With HSE06, we obtain for orthorhombic Sn2Al2S5 [Pna21] a calculated direct gap Eg^dir of 2.47 eV, a calculated band-gap energy (incl. SOC) of 2.34 eV and a calculated direct gap Eg,dir with spin-orbit coupling included of 2.42 eV.
With r2SCAN+rVV10, we obtain for triclinic C8H6N4OS [P-1] a calculated direct gap Eg^dir of 2.69 eV.